Calculated properties

| Formula | Symmetry | Method | Result |
|---|---|---|---|
| LaIrPtSi2 | P4/nmm | r2SCAN+rVV10 | unit cell volume 177.1 Å³; number of formula units Z 2 |
| orthorhombic ZnCdMg2Se4 | Pmm2, #25 | PBEsol+U | unit cell volume 203.4 Å³; number of atoms in the cell 8 |
| Sc2SeTe2 | R3m | DFT (LDA) | cell volume (hexagonal axes) 393.4 Å³; number of formula units Z 3; volume per atom 26.23 Å³ |
| triclinic AsF4 | P1, #1 | CHGNet 0.3.0+D3(BJ) (machine-learned potential) | unit cell volume 148.9 Å³; number of formula units Z 2; volume per atom 14.89 Å³ |
| stannite Cu2ZnGeSe4 | I-42m | r2SCAN+D3 | conventional cell volume (Z = 2) 342.2 Å³ |
| monoclinic Ga3Ni7 | C2/m, #12 | DFT-r2SCAN | unit-cell volume (Z = 2) 224.8 Å³; volume per atom 11.24 Å³ |
| monoclinic Y2GeSiO7 | Pm, #6 | SevenNet-0 (machine-learned potential) | unit cell volume 302.7 Å³; number of formula units Z 2 |
| tetragonal Rb2AsCl5 | I4mm, #107 | r2SCAN+D4 | volume of the conventional unit cell 490.1 Å³; number of atoms in the cell 16 |